At the DFT-LDA level, CrMoNi$_8$ (P4/m) shows a unit cell volume of 105.2 Å³ and a number of formula units Z of 1.
According to r²SCAN, La$_2$C (R-3m) has a unit cell volume (hexagonal axes, 9 atoms) of 254.2 Å³.
According to r²SCAN+rVV10, Bi$_2$SeTe$_2$ (R3m) has a unit cell volume (hexagonal axes, Z = 6) of 989.8 Å³ and a volume per atom of 32.99 Å³.
At the GGA-PBE level, Ga$_2$Al$_2$SbAs$_3$ (Fmm2) shows a unit cell volume of 805.2 Å³ and a number of formula units Z of 4.
According to r²SCAN, Ti2Ru (P-3m1) has a unit cell volume (Z = 2) of 91.29 Å³.
According to r²SCANh, Ca$_2$TiSnO$_6$ (P2$_1$/c) has a unit cell volume of 233.0 Å³ and a number of atoms in the cell of 20.
At the DFT-LDA level, MgCd$_2$HgSSe$_3$ (Pm) shows a unit cell volume (8 atoms) of 206.5 Å³.
According to PET-MAD-S 1.6 (machine-learned potential), WAu4 (I4/m) has a unit cell volume of 171.1 Å³, a number of formula units Z of 2 and a volume per atom of 17.11 Å³.
According to r²SCAN, Ta4VB6 (Cmmm) has a unit cell volume (Z = 2) of 227.5 Å³.
According to GGA-PBE, SnGeSeTe (P4mm) has a unit cell volume (4 atoms) of 114.4 Å³.
According to DFT-LDA, La7Lu (Fm-3m) has a unit cell volume of 1005 Å³ and a number of atoms in the cell of 32.
At the r²SCAN+D3(BJ)-ATM+SOC level, RbKAgRhH$_6$ (P3m1) shows a unit cell volume (Z = 1) of 152.8 Å³.
At the SCAN+rVV10 level, Sr$_2$PdO$_4$ (Cmmm) shows a unit cell volume (14 atoms) of 232.2 Å³.
At the PET-MAD-S 1.6 (machine-learned potential) level, Fr4Br3I (Cmmm) (remark: doubtful: it relaxed to a cell whose proportions differ from the given one's by over 8%) shows a unit cell volume (16 atoms) of 852.2 Å³.
According to r²SCAN, Ta$_4$AuSiC$_2$ (P-6m2) has a unit cell volume (Z = 1) of 114.2 Å³ and a volume per atom of 14.27 Å³.
According to GGA-PBE, Mg2ZrGeO6 (R3) has a unit cell volume (hexagonal axes, 30 atoms) of 326.8 Å³.
At the HSE level, Sr$_2$Zn$_4$AlInSi$_2$ (C2) shows a unit cell volume of 415.3 Å³ and a number of atoms in the cell of 20.
At the PET-OMat-S (machine-learned potential) level, RuCoPdSi$_6$ (Imm2) shows a unit cell volume (18 atoms) of 260.9 Å³ and a volume per atom of 14.50 Å³.
According to DFT-LDA, BiGaSeTe2 (R-3m) has a unit cell volume (hexagonal axes, 30 atoms) of 830.9 Å³.
At the GGA-PBEsol level, RbSc$_5$Te$_8$ (C2/m) shows a unit cell volume of 851.4 Å³ and a number of formula units Z of 2.
At the MACE-MPA-0 (machine-learned potential) level, In$_2$AlGa$_3$N$_6$ (P1) shows a unit cell volume of 152.9 Å³ and a number of formula units Z of 1.
According to SevenNet-0 (machine-learned potential), NbNi2CoAl2 (Pmma) has a unit cell volume of 152.1 Å³ and a number of atoms in the cell of 12.
According to GGA-PBEsol, ZnCd$_7$S$_2$Se$_4$Te$_2$ (Imm2) has a unit cell volume of 894.8 Å³ and a number of formula units Z of 2.
According to r²SCAN, Cd2Pb2SbPAs2 (P1) has a unit cell volume of 492.0 Å³ and a number of atoms in the cell of 16.